Calculated properties

1. Zn2Mg3As4 (space group C2/m): r²SCAN mean Bader basin volume V_Bader of Mg 6.8 Å^3, mean Bader basin volume V_Bader of Zn 15.1 Å^3, mean Bader basin volume V_Bader of As 32.3 Å^3
2. Rb3NiO3 (space group C2/m): r2SCAN+U mean Bader charge on rubidium atoms 0.82 e, mean Bader charge on nickel atoms 1.34 e, mean Bader charge on oxygen atoms -1.27 e
3. CuAu-ordered Ga2SbAs (space group P-4m2): HSE06 + spin-orbit coupling intrinsic carrier concentration at 300 K 1e+14 per cm³, intrinsic carrier concentration at 600 K 5.5e+16 per cm³, intrinsic carrier concentration at 900 K 7e+17 per cm³
4. CdZn3S3Te (space group P3m1), -0.75% uniaxial strain along [1-100]: HSE06 computed bandgap 1.07 eV
5. Fe3Pt4Co (space group I4/mmm): r²SCAN (remark: not the ground state; doubtful: the cells may be in different spin or electronic states, so their differences needn't come from the stated change) formation energy -0.29 eV per atom
6. SnCoBa2 (space group R3m): PBEsol lowest optical phonon frequency at Γ (imaginary shown as negative) 54.49 cm⁻¹
7. Co9MnLu6Si2 (space group P-3m1), double counting: fixed, bands: pbesol, kelvin: 600: PBEsol+DMFT at 600 K with a fixed double counting minimum of the magnetic-ion character at the VBM and at the CBM (DMFT, 0 if gapless or if the gap is set by a wide band) 0.00 %
8. amorphous Sb42Ge22Se36: r2SCAN+rVV10 (remark: a learned potential made the glass) dens. 5.40 g cm⁻³
9. Ga3CuGd (space group I4mm): r²SCAN shear modulus of elasticity 43.6 GPa, Young's modulus (Y) 113 GPa, Poisson's ratio 0.30, mass per unit volume 8.03 g cm⁻³, modulus of hydrostatic compression 92.6 GPa, universal anisotropy index A^U 1.0
10. Sc2CuB4O10 (space group P21/c): r²SCAN rms vibrational amplitude of copper along a single axis at T = 0 K 0.039 angstrom, rms vibrational amplitude of scandium along a single axis at T = 0 K 0.041 angstrom, rms vibrational amplitude of boron along a single axis at T = 0 K 0.048 angstrom, rms vibrational amplitude of oxygen along a single axis at T = 0 K 0.049 angstrom
11. Ge3Se2S (space group C2/m), holes: HSE06 + spin-orbit coupling S at carrier concentration 1e+18 cm⁻³ and T = 900 K 95 μV K⁻¹, S at carrier concentration 1e+19 cm⁻³ and T = 900 K 174 μV K⁻¹, S at carrier concentration 1e+20 cm⁻³ and T = 900 K 124 μV K⁻¹
12. Ca3OTe2 (space group P-3m1): HSE06 mass per unit volume 4.285 g cm⁻³, mean nearest-neighbor separation 2.882 angstrom, unit-cell parameter a 4.103 angstrom, c-axis length 10.40 angstrom, O-site bond length averaged over the 6 nearest neighbours 2.682 angstrom
13. LaCoB2 (space group Cc): HSE06 (remark: doubtful: it includes the strain energy of another functional's geometry) formation energy -0.05 eV per atom
14. film of C49-TiSi2 on BeTe(001): r2SCAN with HSE06 band edges (remark: this method failed a lab check: a barrier's change between two contacts on one III–V crystal; this method failed a lab check: a barrier's change between two nitrides or other such compounds on Si or Ge) electron Schottky barrier 1.53 eV, hole Schottky barrier 0.88 eV
15. Ta4ScS8 (space group P63/mmc): r²SCAN unscreened free-electron (Drude) plasma energy 2.14 eV, smallest principal value of unscreened ħω_p 1.21 eV, lowest plasmon energy 21.28 eV, total solar absorptance of an opaque surface 68 %, visible light transmittance of a 10 nm film 46 %, spectral width of the hyperbolic regime 0.21 eV
16. AgLa (space group Pnma): r²SCAN intensity reflection coefficient at 450 nm 46 %, intensity reflection coefficient at 550 nm 54 %, intensity reflection coefficient at 633 nm 63 %, intensity reflection coefficient at 650 nm 64 %